{"formula": "BaSr2Ga2Ge2", "sg": "Immm", "xc": "r2SCAN", "remark": "metallic, and in good metals electrons carry most of the heat", "electronic thermal conductivity by Wiedemann Franz at 300 K [W/(m K)]": 8.0, "bulk over shear modulus": 1.31, "longitudinal sound speed [km/s]": 4.24, "transverse sound speed [km/s]": 2.61, "mean sound speed [km/s]": 2.88, "Debye temperature [K]": 280, "minimum lattice thermal conductivity [W/(m K)]": 0.56}
{"formula": "WPd2", "sg": "Immm", "xc": "r2SCAN", "remark": "metallic, and in good metals electrons carry most of the heat", "electronic thermal conductivity by Wiedemann Franz at 300 K (PBEsol) [W/(m K)]": 47, "bulk over shear modulus": 2.28, "longitudinal sound speed [km/s]": 5.30, "transverse sound speed [km/s]": 2.79, "mean sound speed [km/s]": 3.12, "Debye temperature [K]": 378, "minimum lattice thermal conductivity [W/(m K)]": 1.0}
{"formula": "Cu8Si", "sg": "I4/mmm", "xc": "r2SCAN", "remark": "metallic, and in good metals electrons carry most of the heat", "electronic thermal conductivity by Wiedemann Franz at 300 K [W/(m K)]": 150, "bulk over shear modulus": 3.10, "longitudinal sound speed [km/s]": 5.25, "transverse sound speed [km/s]": 2.49, "mean sound speed [km/s]": 2.81, "Debye temperature [K]": 370, "minimum lattice thermal conductivity [W/(m K)]": 1.1}